Crystal	Functional	Electrons' ionisation threshold [eV]
1.7-micron-thick GaP with 1E15/cm³ doping	golden-rule ionisation rates on PBE orbitals with energies matched to HSE06	3.66